Simulation summary

| Compound | Symmetry | Theory | Volume of the conventional unit cell (Z = 1) [Å³] |
|---|---|---|---|
| trigonal Ca2FePdH6 | P-3m1 | r2SCAN meta-GGA | 104.4 |